Calculated properties

Within PBEsol, Ta2CrMnCo2 (C2/m) is found to have an average distance d_avg from Mn to the 6 nearest atoms of 2.369 Å and an average distance d_avg from Co to the 6 nearest atoms of 2.389 Å.